Computed values

We ran PET-MAD-S 1.6 (machine-learned potential) on B3 hafnium nitride and found that its cell volume V (8 atoms) is 117.3 Å³ and its volume per atom is 14.66 Å³. When tetragonal Ag1 Cu2 Ta1 (P4/mmm, tetragonal) is calculated with PET-OMat-S (machine-learned potential), the conventional cell volume (4 atoms) is 60.11 Å³ and the volume per atom is 15.03 Å³.